Computed values

Within GGA-PBEsol, tetragonal Ta₃Al (P4/mmm, #123) (in the V₃Al lattice) is found to have an elastic stiffness constant C13 of 343.0 GPa, an elastic stiffness constant C33 of 534.7 GPa, an elastic stiffness constant C44 of 154.4 GPa, a Poisson's ratio (Voigt–Reuss–Hill average) of 0.354, an aggregate compressional wave velocity V_P of 5.876 km/s and a S-wave velocity of the polycrystalline material of 2.795 km/s.